tetragonal ordered InP0.4As0.6 [I-4m2, #119], under biaxial strain of -0.8% in the (110) plane by r²SCAN => strain energy 0.968 meV/atom, mean in-plane normal stress in the tension-positive convention -0.696 GPa
orthorhombic AlSiP3 [Pnma, #62], 300 K by r²SCAN => lattice contribution to the thermal conductivity parallel to a 13 W/(m K), LTC along the b-axis 11 W/(m K), κ_L along c 10 W/(m K)
Zn2SiO4 phase III by DD-r2SCANH with spin-orbit coupling => calculated VBM–CBM gap 6.59 eV [measured: Zn2SiO4 (willemite, R-3): band gap = 5.4 eV]
orthorhombic C8H4N4O2Pb [C2221, #20] by r2SCAN + spin-orbit coupling => spin-orbit-induced spin splitting in the valence band 5 meV, spin splitting Δ_CB 3 meV
Cr3Si-type Ti3Pt, under biaxial strain of +2% in the (111) plane by HSEsol+SOC => DOS within ~0.2 eV of E_F 0.776 states/eV per atom, strain energy 7.083 meV/atom, mean in-plane normal stress in the tension-positive convention 3.878 GPa
tetragonal Ag4HfTe4 [I-42m, #121], 300 K by r2SCAN+rVV10 => lattice component of thermal conductivity (κ_l) 0.80 W/(m K), lattice contribution to thermal conductivity in the isotopically pure limit 0.80 W/(m K), lattice thermal conductivity at a grain size of 100 nm 0.50 W/(m K), lattice thermal diffusivity α_L 0.58 mm²/s, isochoric heat capacity per unit volume 1.36 MJ/(m³ K), heat-capacity-weighted phonon–phonon linewidth in per cent of frequency 5.6
tetragonal TiPd5Sb [P4/mmm, #123] by PET-OMat-S (machine-learned potential) => atomic volume 17.0 Å³ per atom
amorphous Ti–Nb–Zr–Si–O (9.6 at.% Ti, 8.6 at.% Nb, 7.7 at.% Zr, 6.1 at.% Si and 68.1 at.% O) by r2SCAN+rVV10 (remark: a learned potential made the glass) => minimum thermal conductivity κ_min at 300 K from the Cahill model 1.0 W/(m K), high-temperature amorphous limit of thermal conductivity (Cahill–Pohl) 1.2 W/(m K), v_L 5.51 km s⁻¹, shear sound velocity 2.94 km s⁻¹
BaCrSe2 [P4/nmm] by r2SCAN+rVV10 => DOS at E_F 0.058 per eV per atom
hexagonal La2PdAgGe2 [P-6m2, #187] by r²SCAN => atomic volume 23.8 Å³ per atom
monoclinic NpCl3F [C2/m, #12] by HSE => calculated VBM–CBM gap 3.05 eV
spinel Tm2CdS4, 600 K by r²SCAN => median mean free path of heat-carrying phonons 76 nm, median group velocity v_g of the heat carriers 2.1 km s⁻¹, median lifetime of heat-carrying phonons 34 ps